ScHf2B2 (P4/mbm), plane: (0 0 1), along: 1 0 0 by r2SCAN => ideal shear strength of the (001) planes along a 17.6 GPa, shear strain at the peak stress 20 %